Compound, Space group, Method, Result
molybdic anhydride, P6_3/m, r2SCAN meta-GGA, avg. Bader charge (Mo) 2.78 e; avg. Bader charge (O) -0.93 e
SnGaY2Ge, Pmmn, r2SCAN meta-GGA, avg. Bader charge (Y) 1.58 e; avg. Bader charge (Ga) -1.07 e; avg. Bader charge (Sn) -0.67 e; avg. Bader charge (Ge) -1.42 e